Calculated properties

K4Ge9O20 (No. 88) | HSE | computed band gap 5.17 eV
Bi3SbSeTe5 (R3m), at 0.5 GPa | r2SCAN+D3(BJ) | computed band gap 0.54 eV
RbOsH2Br8 (No. 2) | r2SCAN+rVV10 | computed band gap 0.87 eV
TlPuWO6 (No. 74) | r2SCAN+U | computed band gap 1.39 eV